Calculated properties

CoPtAg2Al4 in P4mm | SevenNet-l3i5 (machine-learned potential) | cell volume V (8 atoms) 119.4 Å³
orthorhombic NbLaC2 in Pnma | r2SCAN | volume of the unit cell (Z = 4) 252.6 Å³
cubic Pd3YS4 in Pm-3n | r2SCAN | conventional cell volume (Z = 2) 297.0 Å³ | volume per atom 18.56 Å³
tetragonal Ca2Cs2PAs in P4mm | HSE06 | unit cell volume 217.3 Å³ | number of atoms in the cell 6
cubic CaGe3Te4 in Pm-3m | r2SCAN+rVV10 | volume of the conventional unit cell (8 atoms) 223.3 Å³ | volume per atom 27.91 Å³
Ge7C in P3m1 | PBE | cell volume V 337.5 Å³ | number of atoms in the cell 16 | volume per atom 21.09 Å³
tetragonal SnNiCo2 in P4/mmm | r2SCAN | unit cell volume (Z = 1) 52.13 Å³
NiTiGe half-Heusler | SCAN | unit cell volume (Z = 4) 174.9 Å³ | volume per atom 14.58 Å³
trigonal Co5Ir2Ni3 in P3m1 | PBEsol | cell volume (Z = 1) 114.3 Å³
MnCrS4 in C2/m | r2SCAN+rVV10 | unit cell volume (Z = 2) 210.0 Å³
cubic Sn2Ac2O7 in Fd-3m | r2SCAN | unit cell volume 1305 Å³ | number of atoms in the cell 88 | volume per atom 14.83 Å³
orthorhombic SnPtTe in Pca21 | r2SCAN | volume of the unit cell 280.4 Å³ | number of atoms in the cell 12 | volume per atom 23.37 Å³